Simulation summary

r²SCAN+rVV10 predicts that monoclinic Rb2Te5 (space group C2/m) has a distance to the next valence band of 0.87 eV.